First-principles data

Crystal  Symmetry  Case  Method  Remark  Result
InAl3N4  Cm, no. 8  Mg on the In site (Mg_In), in equilibrium with the competing phases the host would decompose into  r2SCAN with HSE06 band edges  further charges may be stable  formation energy E_f of the defect with charge 0 for a Fermi level at the top of the valence band 1.21 eV; formation energy E_f of the defect with charge -1 for a Fermi level at the top of the valence band 1.87 eV
PtNi3Si2  P4mm, no. 99  -  GGA-PBEsol  -  computed VBM–CBM gap 0.00 eV
cubic SrTiO3  Pm-3m  Po on Ti's site  the study of a defect (r2SCAN, against HSE06's band edges)  -  E_form (mid-gap Fermi level, growth conditions favoring the defect) 1.42 eV
SrPb2Br6  C2/m  -  r2SCAN+rVV10  -  convex hull distance ΔE_hull 30 meV per atom; energy of cohesion 3.37 eV/atom; density 5.22 g/cm^3; formation energy E_f calculated with spin–orbit coupling (SOC) -1.416 eV/atom
HfCoGe2  P4/nmm, no. 129  -  r²SCAN  -  N(EF) including spin-orbit coupling 0.40 per eV per atom
FePd2Cu  P4/mmm, no. 123  +1.5% strain along the [001] axis, no transverse cell relaxation  r²SCAN  -  lowest optical phonon frequency at Γ (imaginary shown as negative) 98.60 cm-1
La2Zn2In  P4/mbm, no. 127  -  r²SCAN  -  B0 53 GPa
Rb2SrZn2O4  C2/m, no. 12  -  r²SCAN  -  convex hull distance ΔE_hull 33 meV per atom; energy of cohesion 3.76 eV/atom; density 4.79 g/cm^3
D022 VNi3  -  +0.75% (001) biaxial strain  PET-OMAD-S (machine-learned potential)  -  lowest optical phonon frequency at Γ (imaginary shown as negative) 212.7 cm-1
Zr6CN3  R3, no. 146  -  r²SCAN  -  N_4d(EF) of Zr in states/(eV·Zr atom) 0.84; N_2p(EF) of C in states/(eV·C atom) 0.18; N_2p(EF) of N in states/(eV·N atom) 0.097
Na2SeS  P63mc, no. 186  -1.6% (10-10) biaxial strain  vdW-DF2  doubtful  reciprocal of the direction-averaged inverse hole effective mass 0.751 m_e
InSiTe3  P-31m, no. 162  uniaxial [1-100] strain of -0.8%  r2SCAN+D3(BJ)  -  mean atomic volume 31.1 Å³/atom